ordered MgIn0.5Ga0.5 [P4/mmm] by r2SCAN => density of electronic states at ε_F 0.33 per eV per atom
Ag3NSeO3 [R3c], C on O's site by r²SCAN with HSE06 band edges => number of unpaired electrons per defect of charge +2 0.00, number of unpaired electrons per defect of charge +1 1, number of unpaired electrons per defect of charge 0 0.00
rock-salt PrAs by r²SCAN+rVV10 => 5d-projected electron count per Pr site in the occupied bands 2.0, 4s-projected electron count per As site in the occupied bands 1.5, normalized first moment of the occupied As 4s projected density of states about E_F -9.93 eV, 4p-projected electron count per As site in the occupied bands 3.9, normalized first moment of the occupied As 4p projected density of states about E_F -1.89 eV
Zr2Ga3 [Fdd2] by r2SCAN => bulk resistivity times mean free path along the axis where the product is largest 27.7 ×10⁻¹⁶ Ω m²
TiN(001) on a polar orthorhombic hafnia-structured ZrO2(110) substrate by r²SCAN+rVV10 (remark: this method failed a lab check: a work of adhesion's change between two substrates) => separation work 1.49 J m⁻², effective work of adhesion min(W_sep, 2γ_metal) 1.49 J m⁻², wetting angle 100 degrees
LiPdGaF6 [P-31c] by r2SCAN (remark: without LO-TO splitting) => maximum zone-center phonon frequency (no LO-TO splitting) 579 cm⁻¹
NdBiO2Cl2 [P4mm] by r2SCAN (remark: 4f moments left out) => magnetization M 0.00 μ_B/atom
La4SiSe2S [P2/m] by r²SCAN+rVV10 => average QTAIM atomic volume of La 23.4 Å3, average QTAIM atomic volume of Si 34.7 Å3, average QTAIM atomic volume of Se 33.5 Å3, average QTAIM atomic volume of S 29.6 Å3
Mg3In2S6 [C2/m] by HSE06 => magnetization M 0.00 μ_B/atom
cubic RbGeI3 by HSE06 => calculated energy gap 0.63 eV
Sr2CaAg2 [P4/mbm] by r2SCAN => hyperbolic bandwidth 0.00 eV, mean imaginary dielectric constant ε₂ due to interband transitions at wavelengths of 800 to 2500 nm 39
MgTi2O2(PO4)2 [P21/c], Mg_i center, in the growth that favours it most by r²SCAN with HSE06 band edges (remark: further charges may be stable) => energy of formation for net charge +2 with the electron chemical potential at the VBM -5.90 eV, energy of formation for net charge +1 with the electron chemical potential at the VBM -2.49 eV
tantalum-boron-nitrogen glass (50 at.% Ta, 22 at.% B and 28 at.% N) by r2SCAN (remark: a learned potential made the glass; not converged) => Seebeck coefficient S at 300 K -5.5 μV/K
Cr5B2 [Cmmm], no spin by r2SCAN => density 6.98 g cm⁻³, E_coh 4.38 eV per atom, DOS(E_F) 0.519 per eV per atom
Ti3NbGa2C2 [P3m1] by r2SCAN => free-carrier plasma energy without interband screening 3.05 eV, lowest principal unscreened plasma frequency 2.29 eV, first (lowest) plasmon energy 17.00 eV, solar absorptivity of the opaque material 48 %, VLT (10 nm film) 23 %, hyperbolic bandwidth 0.00 eV
La2IrSi3 [Fmmm], 193Ir Mössbauer spectrum by r2SCAN => δ_IS (Ir, rel. to Ir metal) 0.71 mm/s